Calculated properties

| Crystal | Space group | System | Method | Result |
|---|---|---|---|---|
| Mg2CoWO6 | R3 | - | r²SCAN+U shifted to the HSE06 gap | real part of the refractive index at 589 nm with the electric field perpendicular to c 2.20; n (E ∥ c, λ = 589 nm) 2.17 |
| C3H5F6FeN4O3P | P-1 | - | r²SCAN+rVV10 shifted to the HSE06 gap | n(589 nm) nearly ⊥ ab 1.73; refractive index nearly perpendicular to (100) at a wavelength of 589 nm 2.05; refractive index at 589 nm for light polarized at 7° to b 2.08 |
| cesium scandium vanadium oxide (CsScV2O7) | C2 | - | r²SCAN shifted to the HSE06 gap | refractive index n for 589 nm light polarised at 14° to the c axis 1.76; refractive index along the b axis at 589 nm 1.86; refractive index at 589 nm for light polarized at 11° to a 1.92 |
| chromium tin selenide (CrSnSe2) | P1 | - | r²SCAN shifted to the HSE06 gap | refractive index at 589 nm for light polarized at 17° to b 3.98; refractive index n for 589 nm light polarised at 28° to the c axis 4.02; refractive index at 589 nm for light polarized at 9° to a 4.12 |
| rubidium thulium tin iodide (RbTmSnI6) | P312 | - | r²SCAN+rVV10 shifted to the HSE06 gap | real part of the refractive index at 589 nm with the electric field perpendicular to c 2.26; n (E ∥ c, λ = 589 nm) 2.15 |
| CsPdAlF6 | Pnma | - | r²SCAN shifted to the HSE06 gap | n_a(589 nm) 1.58; refractive index along the b axis at 589 nm 1.52; n (E ∥ c, λ = 589 nm) 1.52 |
| C12H12NaO12Y | C222_1 | - | r²SCAN+rVV10 shifted to the HSE06 gap | n_a(589 nm) 1.73; refractive index along the b axis at 589 nm 1.82; n (E ∥ c, λ = 589 nm) 1.58 |
| C10H10N2S6 | P-1 | - | r²SCAN+rVV10 shifted to the HSE06 gap | refractive index n for 589 nm light polarised at 19° to the c axis 2.35; refractive index at 589 nm for light polarized at 25° to a 1.87; refractive index at 589 nm for light polarized at 19° to b 2.57 |
| Pu2(CN2)3 | C2/m | - | r²SCAN shifted to the HSE06 gap | n_a(589 nm) 1.91; refractive index along the b axis at 589 nm 1.94; refractive index at 589 nm normal to the ab plane 2.76 |
| NaPdIO6 | P-31c | - | r²SCAN shifted to the HSE06 gap | real part of the refractive index at 589 nm with the electric field perpendicular to c 2.39; n (E ∥ c, λ = 589 nm) 2.00 |
| potassium mercury tin iodide (K2HgSnI4) | C2/m | - | r²SCAN+rVV10 shifted to the HSE06 gap | refractive index at 589 nm for light polarized at 15° to a 2.34; refractive index along the b axis at 589 nm 2.39; refractive index n for 589 nm light polarised at 35° to the c axis 2.39 |
| FeCr2O8(NO2) | C2/m | - | r²SCAN+U+rVV10 shifted to the HSE06 gap | refractive index n for 589 nm light polarised at 3° to the c axis 2.26; refractive index along the b axis at 589 nm 2.31; refractive index nearly perpendicular to (100) at a wavelength of 589 nm 2.39 |
| VBr2·2H2O | C2/m | - | r²SCAN+U+rVV10 shifted to the HSE06 gap | refractive index along the b axis at 589 nm 1.71; refractive index at 589 nm for light polarized at 37° to a 1.77; refractive index n for 589 nm light polarised at 45° to the c axis 1.84 |
| potassium aluminum sulfide (KAlS2) | C2/c | - | r²SCAN+rVV10 shifted to the HSE06 gap | refractive index along the b axis at 589 nm 1.93; refractive index nearly perpendicular to (100) at a wavelength of 589 nm 1.95; refractive index n for 589 nm light polarised at 7° to the c axis 2.02 |
| CsSBr2 | C2 | - | r²SCAN+rVV10 shifted to the HSE06 gap | refractive index at 589 nm for light polarized at 25° to a 1.71; refractive index along the b axis at 589 nm 1.89; refractive index n for 589 nm light polarised at 24° to the c axis 2.59 |
| MgCuSTe | P4/mmm | under 3 GPa pressure | MS-B86bl | refractive index at a wavelength of 589 nm 1.618; k (589 nm) 0.844; refractive index at a wavelength of 193 nm 2.155; k (193 nm) 1.816 |